Simulation summary

* lanthanum hafnium fluoride (LaHf$_2$F$_{11}$) (space group Ibam, No. 72): r2SCAN vibrational free energy (50 K) 49 meV/atom, vibrational free energy (100 K) 46 meV/atom, vibrational free energy (200 K) 32 meV/atom, vibrational free energy (298 K) 9 meV/atom, vibrational free energy (600 K) -100 meV/atom, vibrational free energy (1000 K) -302 meV/atom
* YPtIn intermetallic (space group P-62m, No. 189): r2SCAN vibrational free energy (50 K) 20 meV/atom, vibrational free energy (100 K) 14 meV/atom, vibrational free energy (200 K) -13 meV/atom, vibrational free energy (298 K) -51 meV/atom, vibrational free energy (600 K) -213 meV/atom, vibrational free energy (1000 K) -488 meV/atom